Computed values

We ran r2SCAN+SOC on SrYPt2P2 (space group P-3m1) and found that its density of states within about 0.4 eV of the Fermi energy is 0.296 states/eV per atom.
When OsRuN4 (space group P2/m) (1/1 superlattice) is calculated with DFT (PBEsol), the density of states within about 0.4 eV of the Fermi energy is 0.426 states/eV per atom, the VRH shear modulus G is 213.7 GPa, the Young's modulus (Voigt–Reuss–Hill average) is 536.4 GPa, the highest zone-center phonon frequency of the computed cell is 943.3 1/cm, the Poisson's ratio (Voigt–Reuss–Hill average) is 0.255 and the polycrystalline longitudinal elastic wave velocity vl is 7.740 km s⁻¹.
When CoPd3Si8 (space group Cmmm) (using the CoNi3Si8 cell parameters) is calculated with optB86b-vdW, the density of states within about 0.4 eV of the Fermi energy is 0.156 states/eV per atom.
When HfV2SnS8 (space group P2/m) (spins alternating (001) planes) is calculated with DFT (r2SCAN), the density of states within about 0.4 eV of the Fermi energy is 0.381 states/eV per atom and the largest atomic spin magnetic moment is 1.213 μB.
We ran DFT (PBEsol) on HfTa2C2 (space group Immm) (remark: doubtful: it relaxed to a cell whose proportions differ from the given one's by over 8%) and found that its density of states within about 0.4 eV of the Fermi energy is 0.312 states/eV per atom and its highest zone-center phonon frequency of the computed cell is 718.5 1/cm.
When TiNb4C4 (space group I4/m) is calculated with rev-vdW-DF2, the density of states within about 0.4 eV of the Fermi energy is 0.436 states/eV per atom.
When AuAg2Sn (space group I-4m2) is calculated with HISS, the density of states within about 0.4 eV of the Fermi energy is 0.195 states/eV per atom.
We ran hybrid DFT (HSE06) on CaTi2O4 (space group Cmcm) (remark: doubtful: it relaxed to a cell whose proportions differ from the given one's by over 8%) and found that its density of states within about 0.4 eV of the Fermi energy is 0.058 states/eV per atom.
We ran DFT (PBEsol) on a neutral Ca vacancy in SrCaAuSi3 (space group Fmmm) (24-atom cell) and found that its density of states within about 0.4 eV of the Fermi energy is 0.315 states/eV per atom.
We ran DFT (PBEsol) on substitutional zinc on the palladium site (next to 2 Pd, 6 Ru and 4 Ta) in Ta2Ru3Pd3 (space group Pmmm) (1 out of 12) and found that its density of states within about 0.4 eV of the Fermi energy is 0.707 states/eV per atom.
We ran rev-vdW-DF2 on substitutional lead on the indium site (6-fold site) in Pt2In3 (space group P-3m1) (1 out of 18) and found that its density of states within about 0.4 eV of the Fermi energy is 0.283 states/eV per atom.
When Pt substituting for Co (site 5 of 5) in Ru4Rh3Co5 (space group P3m1) (20% Pt) is calculated with vdW-DF-cx, the density of states within about 0.4 eV of the Fermi energy is 1.194 states/eV per atom, the spin polarisation near the Fermi level is -0.16 %, the total magnetic moment per cell is 5.635 μB and the largest atomic spin magnetic moment is 1.672 μB.
When Cs2CoF5 (space group P4/mmm) is calculated with DFT (PBEsol), the density of states within about 0.4 eV of the Fermi energy is 0.507 states/eV per atom, the VRH shear modulus G is 11.64 GPa, the Young's modulus (Voigt–Reuss–Hill average) is 30.15 GPa, the largest atomic spin magnetic moment is 2.992 μB and the Poisson's ratio (Voigt–Reuss–Hill average) is 0.295.
When Zr4Ir4Si3Ge (space group Pm) (-3% uniaxial strain along [100]) is calculated with r2SCAN+SOC, the density of states within about 0.4 eV of the Fermi energy is 0.516 states/eV per atom.
When Rh2Ga5 (space group P-1) is calculated with WC, the density of states within about 0.4 eV of the Fermi energy is 0.226 states/eV per atom.
When Pt2Cu4Al9 (space group P-3m1) is calculated with LDA (VWN), the density of states within about 0.4 eV of the Fermi energy is 0.247 states/eV per atom.